Calculations on double perovskite Sc2MnNiO6 with r2SCAN yield a total spin moment of 5.0 μB per formula unit.
With BEEF-vdW, we obtain for MnZnCu2Te4 (P-42m) (remark: not the ground state) a total spin moment of 0.00 μB per formula unit.
Calculations on Ba2UCoS6 (Fm-3m, No. 225) with HSE06 (remark: another spin order may be lower) yield a total spin moment of 1.0 μB per formula unit.
Calculations on MgReO4 (C2/m, No. 12) with r2SCAN yield a total spin moment of 0.00 μB per formula unit.
Calculations on Pt4Pb (P4/m, No. 83) with PBEsol yield a total spin moment of 0.00 μB per formula unit.
With HSEsol, we obtain for Co2FeSi (Fm-3m) a total spin moment of 6.0 μB per formula unit.
Calculations on BiRhTe (P213) with r2SCAN+rVV10 yield a total spin moment of 0.00 μB per formula unit.
With r2SCAN, we obtain for Li8Fe4O11 (P1, No. 1) a total spin moment of 0.00 μB per formula unit.
With r2SCAN+U+rVV10, we obtain for NaLiCoBr4 (I-4, No. 82) a total spin moment of 3.00 μB per formula unit.
Calculations on Sr6Ge (P-62m) with r2SCAN (remark: the magnetic order is undecided) yield a total spin moment of 1.91 μB per formula unit.
Calculations on Ca2AlNbO6 (P21/c) with r2SCAN yield a total spin moment of 0.00 μB per formula unit.
With r2SCAN, we obtain for post-perovskite sodium trifluorozincate (Cmcm, No. 63) a total spin moment of 0.00 μB per formula unit.
Calculations on TiV2O6 (C2/m) with r2SCAN+U yield a total spin moment of 0.00 μB per formula unit.
With r2SCAN, we obtain for YCo3 (R-3m, No. 166) a total spin moment of 3.93 μB per formula unit.
Calculations on nickel(II) metaphosphate (C2/c, No. 15) with r2SCAN+U yield a total spin moment of 0.00 μB per formula unit.
With r2SCAN+U, we obtain for V2Si2O7 (P-1, No. 2) a total spin moment of 0.00 μB per formula unit.
Calculations on Zn6GeSi2Se12 (I-42m) with r2SCAN yield a total spin moment of 0.00 μB per formula unit.
Calculations on Na5RuO4 (C2/m, No. 12) with r2SCAN yield a total spin moment of 0.00 μB per formula unit.
With r2SCAN+rVV10, we obtain for Cs8AuTl6In5 (R-3c) (remark: the magnetic order is undecided) a total spin moment of 1.0 μB per formula unit.
With r2SCAN, we obtain for MnP-type FeAs (Pnma) a total spin moment of 0.00 μB per formula unit.
Calculations on D022 VPd3 (I4/mmm, No. 139) with PBEsol (remark: not the ground state) yield a total spin moment of 0.36 μB per formula unit.
With r2SCAN, we obtain for ScZr3CN3 (Pm-3m, No. 221) a total spin moment of 0.00 μB per formula unit.
With r2SCAN, we obtain for Cu37In3Ga6Si6 (R3m, No. 160) a total spin moment of 0.00 μB per formula unit.
Calculations on LaMnHfO5 (P21) with r2SCAN+U yield a total spin moment of 0.00 μB per formula unit.